DFT results

| Compound | Symmetry | Method | Result |
|---|---|---|---|
| Rh1 Sc6 Zn5 | Cmmm | DFT-r2SCAN | elastic constant C44 70.2 GPa; elastic constant C55 68.9 GPa; elastic constant C66 32.4 GPa |
| Co1 Si1 Zn2 | P6_3/mmc | DFT-r2SCAN | optical reflectivity R at 450 nm 46 %; optical reflectivity R at 550 nm 45 %; optical reflectivity R at 633 nm 45 %; optical reflectivity R at 650 nm 45 % |
| Y2ZnTe | Cmcm | r2SCAN+rVV10 | ρλ product along the least favorable axis 49.8 ×10⁻¹⁶ Ω m²; spin polarization of the current 12 % |
| La3As2S | Immm | r2SCAN+rVV10 | number of 5d electrons per lanthanum atom in filled states 2.0; number of 4f electrons per lanthanum atom in filled states 0.2; La 4f-band center vs. EF (occupied states) -2.28 eV; number of 4s electrons per arsenic atom in filled states 1.5; As 4s-band center vs. EF (occupied states) -10.43 eV; number of 4p electrons per arsenic atom in filled states 3.8 |
| FeSi26C27 | F-43m | DFT-r2SCAN | bulk modulus 223 GPa |
| RbNaCa2Nb4O13 | P4/mmm | DFT-r2SCAN | Na quadrupolar coupling constant CQ (absolute value) 0.522 MHz; highest-frequency Na NQR line 0.261 MHz; Vzz at the Ca nucleus 0.67 ×10²¹ V/m²; quadrupole asymmetry parameter for calcium 0.00; Ca quadrupolar coupling constant CQ (absolute value) 0.659 MHz; highest-frequency Ca NQR line 0.141 MHz |
| Co2 O3 | Pbcn | r2SCAN+U | electron effective mass mn* (density of states) 5.5 m_e; conduction-band effective DOS at 300 K 3.2e+20 cm^-3; energy separation to the next conduction band 0.00 eV; effective mass of a hole (m*h) 4.3 m_e; hole DOS mass mdh 11 m_e; effective density of states for holes at T = 300 K 9.1e+20 cm^-3 |
| La2 Mo2 O7 | I4_1/a | r2SCAN+U | width of the fully spin-polarized energy window below the VBM 2.18 eV; opposite-spin conduction band edge above the CBM 1.34 eV |